Simulation summary

[r2SCAN] monoclinic rubidium europium beryllium fluoride RbEuBeF₆ (space group P2₁/m): total spin moment = 0.00 μB per formula unit
[r2SCAN] orthorhombic vanadium palladium silicide V₁₂PdSi₃ (space group Pmmm): total spin moment = 0.00 μB per formula unit
[r2SCAN] cubic thallium titanium chloride Tl₂TiCl₆ (space group Fm3̄m): total spin moment = 0.00 μB per formula unit
[BLYP] Ni5Sn (space group Cmmm): total spin moment = 0.62 μB per formula unit